Computed values

DFT-r2SCAN run on BaInY [P4/nmm] finished: PDOS(EF) of barium 5d orbitals per eV per atom of Ba = 0.086, PDOS(EF) of yttrium 4d orbitals per eV per atom of Y = 0.42, PDOS(EF) of indium 5s orbitals per eV per atom of In = 0.002, PDOS(EF) of indium 5p orbitals per eV per atom of In = 0.14
DFT-r2SCAN run on Ge3Ta5 [I4/mcm] finished: PDOS(EF) of tantalum 5d orbitals per eV per atom of Ta = 0.52, PDOS(EF) of germanium 4s orbitals per eV per atom of Ge = 0.006, PDOS(EF) of germanium 4p orbitals per eV per atom of Ge = 0.082
DFT-r2SCAN run on Ca2In2Mg3 [C2/m] finished: PDOS(EF) of calcium 3d orbitals per eV per atom of Ca = 0.45, PDOS(EF) of indium 5s orbitals per eV per atom of In = 0.041, PDOS(EF) of indium 5p orbitals per eV per atom of In = 0.45
DFT-r2SCAN run on Au2Ir2Mg7 [P-1] finished: PDOS(EF) of iridium 5d orbitals per eV per atom of Ir = 0.58, PDOS(EF) of gold 5d orbitals per eV per atom of Au = 0.042
DFT-r2SCAN run on CrNi2Rh [P4/mmm] finished: PDOS(EF) of chromium 3d orbitals per eV per atom of Cr = 1.06, PDOS(EF) of nickel 3d orbitals per eV per atom of Ni = 1.33, PDOS(EF) of rhodium 4d orbitals per eV per atom of Rh = 0.87
DFT-r2SCAN run on In8IrO8 [Fm-3m] finished: PDOS(EF) of indium 5s orbitals per eV per atom of In = 0.25, PDOS(EF) of indium 5p orbitals per eV per atom of In = 0.37, PDOS(EF) of iridium 5d orbitals per eV per atom of Ir = 0.059, PDOS(EF) of oxygen 2p orbitals per eV per atom of O = 0.31
DFT-r2SCAN run on CaPt3Ge [P4mm] finished: PDOS(EF) of calcium 3d orbitals per eV per atom of Ca = 0.13, PDOS(EF) of platinum 5d orbitals per eV per atom of Pt = 0.16, PDOS(EF) of germanium 4s orbitals per eV per atom of Ge = 0.041, PDOS(EF) of germanium 4p orbitals per eV per atom of Ge = 0.20
DFT-r2SCAN run on Al2CoY [Cmmm] finished: PDOS(EF) of yttrium 4d orbitals per eV per atom of Y = 0.48, PDOS(EF) of cobalt 3d orbitals per eV per atom of Co = 0.53, PDOS(EF) of aluminum 3p orbitals per eV per atom of Al = 0.23